| compound | symmetry | method | remark | result |
|---|---|---|---|---|
| La4Ni4Fe3RuAl8 | No. 121 | SevenNet-l3i5 (machine-learned potential) | - | unit cell volume (40 atoms) 703.1 Å³ |
| AsTaO4 | Pnna | PBE | - | volume of the unit cell 331.1 Å³; number of atoms in the cell 24; volume per atom 13.79 Å³ |
| In3Na5O4 | Cmmm | MACE-MPA-0 (machine-learned potential) | - | unit cell volume (24 atoms) 419.5 Å³; volume per atom 17.48 Å³ |
| Bi2Mg4O9 | No. 165 | r2SCAN | - | volume of the conventional unit cell 344.4 Å³; number of formula units Z 2 |
| α-BiB3O6 | C2 | PET-MAD-S 1.6 (machine-learned potential) | doubtful: it relaxed to a cell whose proportions differ from the given one's by over 8% | unit cell volume (20 atoms) 226.9 Å³; volume per atom 11.34 Å³ |
| ZnHgSTe | No. 156 | Stillinger-Weber (force field) | - | conventional cell volume 106.4 Å³; number of formula units Z 1 |
| MnFe2PtPd2 | No. 10 | PBEsol | not the ground state | unit-cell volume (Z = 1) 81.28 Å³; volume per atom 13.55 Å³ |
| Sr2H3Br | P-3m1 | PET-OMat-S (machine-learned potential) | - | cell volume (Z = 1) 110.3 Å³; volume per atom 18.39 Å³ |
| theta-tantalum nitride | - | RPBE | - | conventional cell volume (Z = 1) 22.09 Å³; volume per atom 11.04 Å³ |
| kotoite-type magnesium orthoborate | - | r2SCAN | - | unit cell volume 203.9 Å³; number of atoms in the cell 22 |
| Sn2BeCd3Se6 | P3m1 | PET-MAD-S 1.6 (machine-learned potential) | - | unit cell volume (Z = 1) 348.3 Å³ |
| CdZnS2 | No. 156 | PBEsol | - | volume of the conventional unit cell 175.4 Å³; number of atoms in the cell 8 |
| CoPt2Ni | No. 8 | optB88-vdW | - | unit cell volume 108.0 Å³; number of atoms in the cell 8; volume per atom 13.50 Å³ |
| CsK3Sc2In2O8 | No. 12 | HSE06 | - | unit cell volume 476.7 Å³; number of formula units Z 2 |
| CrVO4 (chromium vanadate) | No. 9 | PBE | - | volume of the conventional unit cell 242.2 Å³; number of formula units Z 4 |
| 1T-palladium diselenide | - | r2SCAN+D3(BJ) | - | unit cell volume (3 atoms) 59.20 Å³ |